When K3LuGe2O7 (P63/mmc) is calculated with r2SCAN, the r2SCAN gap without the coupling is 3.81 eV.

When NaTi2O2(AsO4) (C2/c) is calculated with r2SCAN, the r2SCAN gap without the coupling is 3.28 eV.

When trigonal AlGaMgF6 (P312, no. 149) is calculated with r2SCAN, the r2SCAN gap without the coupling is 5.06 eV.

When monoclinic RuFeNb2Sb2 (Pm, no. 6) is calculated with r2SCAN, the r2SCAN gap without the coupling is 0.53 eV.

We ran r2SCAN on tetragonal AlGaZnTe4 (I-4, no. 82) and found that its r2SCAN gap without the coupling is 1.38 eV.

When BaGa2Te4 (I422) is calculated with r2SCAN, the r2SCAN gap without the coupling is 0.78 eV.

We ran r2SCAN on YAgBi2S5 (Cmc21) and found that its r2SCAN gap without the coupling is 0.99 eV.

When orthorhombic InK2I3 (Immm, no. 71) is calculated with r2SCAN, the r2SCAN gap without the coupling is 2.89 eV.

When orthorhombic SrK4P2S8 (Ibam, no. 72) is calculated with r2SCAN, the r2SCAN gap without the coupling is 3.32 eV.

When triclinic C44H26 (P-1, no. 2) is calculated with r2SCAN, the r2SCAN gap without the coupling is 1.96 eV.

We ran r2SCAN on trigonal Sn2Rb2SbP (P3m1, no. 156) and found that its r2SCAN gap without the coupling is 0.49 eV.

When triclinic C16H14N2O (P-1, no. 2) is calculated with r2SCAN, the r2SCAN gap without the coupling is 3.16 eV.